First-principles data

PBEsol gives CaB6 (Pm-3m) a softest optical mode frequency at q = 0 (negative if unstable) of 122.2 cm^-1, a mean linear expansion coefficient α at 300 K of 5.464 ppm/°C, a Gruneisen gamma at 300 K of 1.132, a Cp (300 K) of 94.64 J/(mol K) and a S(298.15 K) of 84.00 J/(mol K). Experiment gives it a linear thermal expansion coefficient of 6.5 10⁻⁶/K (cubic) and a standard entropy of 18.47 cal/(mol K) (298 K).